Computed values

At the HSE06 level, tetragonal MgGa₂SiAs₄ (I-42m, #121) shows a calculated minimum vertical gap between the valence and conduction bands of 1.53 eV, a calculated electronic band gap E_g with SOC included of 1.45 eV, a theoretical density of 4.40 g/cc and a ΔE vs. competing phases of 14 meV per atom.
According to HSE06, hexagonal gallium aluminum oxide (Ga₅Al₇O₁₆) (P6₃/mmc, #194) has a calculated minimum vertical gap between the valence and conduction bands of 4.16 eV.
At the HSE06 level, triclinic C₁₄H₉ClN₂O₂S (P-1, #2) shows a calculated minimum vertical gap between the valence and conduction bands of 3.01 eV and a calculated electronic band gap E_g with SOC included of 3.01 eV.
At the HSE06 level, monoclinic Rb₂SrP₂O₇ (C2/c, #15) shows a calculated minimum vertical gap between the valence and conduction bands of 6.59 eV and a calculated electronic band gap E_g with SOC included of 6.59 eV.